formula  space group  case  functional  lattice thermal conductivity within one 100 nm grain (a) [W/(m K)]  lattice thermal conductivity within one 100 nm grain (b) [W/(m K)]  lattice thermal conductivity within one 100 nm grain (c) [W/(m K)]
MgCr2SnSe6  R3  at 300 K  DFT-r2SCAN  2.5  2.5  2.7